DFT results

- K2SrNp2O7 [I4/mmm]: r²SCAN+U total magnetization per formula unit 0.00 μB
- Fe₂RuAl₃ [P4/mmm]: r2SCAN meta-GGA (remark: other calculations of this phase find no net moment) net moment per formula unit 3.85 μB
- K₂Zn₂ZrS₅ [Cmcm]: r2SCAN meta-GGA total magnetic moment 0.00 μB/formula unit
- Gd7Cu16MnO32 [P2]: r²SCAN+U (remark: the magnetic order is undecided) total spin moment 5.00 μB/formula unit
- In₄Ge₃O₁₂ [P1̄]: r²SCAN+rVV10 net moment per formula unit 0.00 μB
- YZr₄N₆ [Cmcm]: r2SCAN meta-GGA net magnetic moment 0.00 μB per formula unit
- NiP3 [Im-3]: r2SCAN meta-GGA net moment 0.00 μB/formula unit
- Ba₃Al₂Sb₄ [C2/c]: HSE06 hybrid DFT total magnetic moment 0.00 μB per formula unit